According to r2SCAN+rVV10, ordered CsYbAs$_{0.5}$P$_{0.5}$ [P4mm, #99] has a plasma frequency of 0.64 eV, a rms Fermi velocity of 1.44 ×10⁵ m/s, a resistivity times mean free path of 367 ×10⁻¹⁶ Ω m², a lowest plasma frequency of 0.48 eV, a highest plasma frequency of 0.70 eV and a resistivity times mean free path along best axis of 304 ×10⁻¹⁶ Ω m².

According to r2SCAN+rVV10 with HSE06 band edges, hexagonal Ti$_{2}$AlC(0001) deposited on orthorhombic Cu$_{2}$HgSiS$_{4}$(010) (remark: this method failed a lab check: a barrier's change between two metals on one substrate) has an electron barrier of 0.59 eV and a hole barrier of 1.05 eV.

According to r2SCAN with HSE06 band edges, Mg on Ti's site in karrooite (MgTi2O5) [Cmcm] (in the growth that favours it most) has a formation energy with Fermi level at valence band top (charge +1) of 1.91 eV, a formation energy with Fermi level at valence band top (charge -1) of 4.88 eV and a formation energy with Fermi level at valence band top (charge -2) of 6.20 eV.

According to r2SCAN+rVV10, orthorhombic V$_{2}$MoO$_{8}$(100) covered by trigonal Pr$_{2}$O$_{3}$(0001) has a work of separation of 1.17 J/m², a shortest distance across of 1.75 Å and an interface dipole of -0.84 eV.